[DFT-r2SCAN] HfTi4Rh (C2/m): principal EFG component Vzz at the Hf site = 8.79 ×10²¹ V/m², electric field gradient asymmetry η at the hafnium nucleus = 0.62, magnitude of the Hf quadrupole coupling constant = 717 MHz, highest zero-field quadrupole resonance frequency of the Hf nuclei = 147 MHz, principal EFG component Vzz at the Rh site = -4.24 ×10²¹ V/m², electric field gradient asymmetry η at the rhodium nucleus = 0.71
[PBEsol+DMFT] V2Al (I4/mmm): maximum dynamically screened moment of a d shell in the paramagnetic state = 0.313 μB, maximum short-time (τ = 0) d-shell moment = 1.916 μB, quasiparticle mass renormalization = 1.365